DFT results

Calculations on MgPt4ZnAl2 in R-3m with r2SCAN (remark: elastically unstable) yield a density of 13.2 g/cm³.